Computed values

Task: estimate the DFT-r2SCAN result for tetragonal NbP2S8 [P-4n2] (remark: signs depend on the cell's orientation).
Answer: linear electrooptic coefficient r51 (electronic only) 0.34 pm/V and linear electrooptic coefficient r13 (electronic only) 0.24 pm/V

Task: estimate the DFT-r2SCAN result for orthorhombic MgPt2Sn2 [Pmmn].
Answer: Im ε_inter at ħω = 3 eV 10 and Im ε_inter at ħω = 5 eV 7.5

Q: What does DFT-r2SCAN give for cubic Na6O(PO4)Cl [F-43m]?
A: The ⟨V_Bader⟩(Na) is 9.6 Å3, the ⟨V_Bader⟩(P) is 2.9 Å3, the ⟨V_Bader⟩(O) is 19.8 Å3 and the ⟨V_Bader⟩(Cl) is 42.6 Å3.

Task: estimate the DFT-PBEsol result for rhombohedral Ni3Ag3O4 [R-3m] (remark: doubtful).
Answer: minimum optical phonon frequency ω_min at the Γ point (imaginary modes negative) 64.03 cm^-1

Task: estimate the r²SCAN with spin–orbit coupling result for p-type conduction in monoclinic CsLi2(OH)3 [P21/m] (remark: The holes are so heavy that they may hop rather than move in bands, which the calculation assumes).
Answer: Seebeck coefficient S at T = 600 K and doping concentration 1e+18 cm⁻³ 857 μV K⁻¹, Seebeck coefficient S at T = 600 K and doping concentration 1e+19 cm⁻³ 659 μV K⁻¹, Seebeck coefficient S at T = 600 K and doping concentration 1e+20 cm⁻³ 461 μV K⁻¹ and Seebeck coefficient S at T = 600 K and doping concentration 1e+21 cm⁻³ 264 μV K⁻¹

Q: What does DFT-r2SCAN give for monoclinic ordered Na0.5Li0.5BeF3 [C2/c]?
A: The atomic volume is 11 Å^3/atom.

Q: What does DFT-HSE06 give for a (11-20) slab of rhombohedral YSc2N [R-3m] (8.1 Å thick film)?
A: The calculated VBM–CBM gap is 0.0 eV.

Q: What does DFT-PBEsol give for tetragonal Ag2CdSnSe4 [I-42m] (+3% biaxial strain parallel to (110))?
A: The atomic volume is 28 Å^3/atom.

Q: What does r²SCAN+rVV10 give for tetragonal Ag4MnTe4 [I-42m]?
A: The Ag 4d partial density of states at the Fermi level per eV per Ag atom is 0.20, the Mn 3d partial density of states at the Fermi level per eV per Mn atom is 0.32, the Te 5s partial density of states at the Fermi level per eV per Te atom is 0.009 and the Te 5p partial density of states at the Fermi level per eV per Te atom is 0.85.

Q: What does DFT-r2SCAN give for orthorhombic ScGa3Al2 [Cmmm]?
A: The abs(CQ) for Al is 2.89 MHz and the highest ν_NQR(Al) is 0.797 MHz.

Task: estimate the r²SCAN+rVV10 result for La2Sc2CBi2 [I4/mmm].
Answer: ρλ product along the least favorable axis 29.6 ×10⁻¹⁶ Ω m² and transport spin polarization 8 %

Task: estimate the DFT-r2SCAN result for monoclinic AgCu2PdF8 [C2/m].
Answer: site-resolved magnetic moment (Ag) 0.39 μ_B, site-resolved magnetic moment (Cu) 0.78 μ_B and site-resolved magnetic moment (Pd) -1.20 μ_B

Q: What does DFT-r2SCAN give for monoclinic Cs3VO2(SO4)2 [P2/c]?
A: The calculated minimum vertical gap between the valence and conduction bands is 3.46 eV.

Task: estimate the r²SCAN+rVV10 result for cubic Ca2P [Fm-3m].
Answer: Im ε_inter at ħω = 3 eV 3.0 and Im ε_inter at ħω = 5 eV 7.2

Task: estimate the DFT-r2SCAN result for Cr3AlC2 [P63/mmc].
Answer: percentage change in lattice constant a for a volume change of 1% 0.34 and axial strain εc (%) at a volume strain of 1% 0.32

Q: What does DFT-r2SCAN give for Zr6InC [R-3]?
A: The elastic stiffness constant C11 is 171 GPa, the elastic stiffness constant C12 is 73.9 GPa, the elastic stiffness constant C13 is 69.5 GPa, the elastic stiffness constant C33 is 190 GPa, the elastic stiffness constant C44 is 45.6 GPa and the elastic stiffness constant C14 is 7.5 GPa.

Q: What does DFT-HSE06 give for ZrCuSiAs-type LaZnAsO [P4/nmm]?
A: The formation energy is -2.0 eV per atom.

Q: What does DFT-r2SCAN give for tetragonal Ba2Ga5Ge3 [P-4m2]?
A: The CIE L* is 82, the redness (a*) is -2, the b* (CIELAB color) is -1 and the CIELAB chroma is 2.

Q: What does r²SCAN+rVV10 give for monoclinic C6H10N3O11P2Tb [C2/c]?
A: The effective mass of holes in the b direction is 5.2 m_e and the hole effective mass at 17° from the a* axis is 26 m_e.

Task: estimate the DFT-HSE06 result for a H interstitial (H_{i}) in stannite CuZn2GaS4.
Answer: (+/−) charge transition level above the VBM 1.69 eV and (+/−) charge transition level below the CBM 0.94 eV

Q: What does DFT-r2SCAN give for tetragonal Mg2RuPtIn2 [P42/nnm]?
A: The calculated VBM–CBM gap is 0.0 eV.

Q: What does r²SCAN+rVV10 give for CuAu-ordered Ga2SbAs [P-4m2]?
A: The net magnetization is 0.0 μB per atom.

Task: estimate the r²SCAN+D3(BJ)-ATM result for a neutral As-on-Ga antisite (As_{Ga}) (site 4 of 4) in monoclinic Ga4Al3P2As5 [Cm] (periodic cell with 42 atoms).
Answer: calculated gap between the highest occupied and lowest unoccupied levels 0.667 eV

Q: What does DFT-r2SCAN give for tetragonal Y3CuZn2 [P4/mmm]?
A: The compression modulus is 68 GPa.

Q: What does DFT-r2SCAN give for monoclinic Ca3Ag4Al7 [C2/m]?
A: The atomic volume is 20 Å^3/atom.

Q: What does HSE06 with spin–orbit coupling give for holes in C5H12CuIN2S [P-1]?
A: The Seebeck coefficient S at T = 900 K and doping concentration 1e+18 cm⁻³ is 778 μV K⁻¹, the Seebeck coefficient S at T = 900 K and doping concentration 1e+19 cm⁻³ is 579 μV K⁻¹, the Seebeck coefficient S at T = 900 K and doping concentration 1e+20 cm⁻³ is 381 μV K⁻¹ and the Seebeck coefficient S at T = 900 K and doping concentration 1e+21 cm⁻³ is 179 μV K⁻¹.

Q: What does DFT-r2SCAN give for Ba2Sc2O5 [C2/c]?
A: The modulus of rigidity (G) is 27.4 GPa, the Young's modulus is 72.2 GPa, the Poisson's ratio σ is 0.32, the mass per unit volume is 4.66 g/cm3, the bulk modulus of elasticity is 58.6 GPa and the universal anisotropic index is 2.0.

Q: What does DFT-r2SCAN give for tetragonal Y2Pd5Cu2Zn [P4/mbm]?
A: The abs. cross section per particle volume (small sphere in water, 400–700 nm) is 17 μm²/μm³ and the abs. cross section per particle volume (small sphere in water, 700–1350 nm) is 4.5 μm²/μm³.

Task: estimate the DFT-r2SCAN result for tetragonal Ca2InO3F [P4/nmm].
Answer: shortest In–O distance 2.06 Å, shortest Ca–O distance 2.13 Å and shortest Ca–F distance 2.21 Å

Task: estimate the r²SCAN+rVV10 result for monoclinic Rb2PbMgBr6 [P21/c].
Answer: calculated minimum direct band gap with spin-orbit coupling 3.23 eV

Q: What does r²SCAN with HSE06 band edges give for vanadium on the Ge site in triclinic calcium metagermanate [P-1] (2i site, fractional coordinates 0.28, 0.77, 0.5, growth regime where this defect forms most readily)?
A: The defect formation energy of the +1 charge state for EF at the valence band edge is -2.69 eV, the defect formation energy of the 0 charge state for EF at the valence band edge is 0.64 eV, the defect formation energy of the -1 charge state for EF at the valence band edge is 5.47 eV and the defect formation energy of the -2 charge state for EF at the valence band edge is 9.88 eV.

Task: estimate the DFT-HSE06 result for Sn on Hf's site next to Sr on Hf's site in monoclinic HfO2 [P21/c] (remark: some electrons of Sn_Hf–Sr_Hf(-4) may be the host's own).
Answer: (2−/4−) charge transition level above the VBM 4.95 eV and (2−/4−) charge transition level below the CBM 0.74 eV